Simulation summary

| compound | symmetry | case | functional | result |
|---|---|---|---|---|
| w-BN | P6_3mc, hexagonal | P = 10 GPa | DFT-LDA | hole mass (harmonic mean over directions) 0.701 m_e |
| Sn4SSeTe2 | Pm | - | DFT-LDA | hole mass (harmonic mean over directions) 0.198 m_e; shear modulus (Hill average) 22.68 GPa; Young's modulus (Hill average) 57.25 GPa; highest zone-centre vibration of the computed cell 240.5 cm⁻¹; Poisson's ratio (Hill average) 0.262 |
| Tl2SiF6 | Fm-3m, cubic | - | GGA-PBEsol | hole mass (harmonic mean over directions) 1.109 m_e |
| BeZnS2 | P-4m2, tetragonal | uniaxial strain ε = -2.4% along [001] | LDA (VWN) | hole mass (harmonic mean over directions) 0.424 m_e |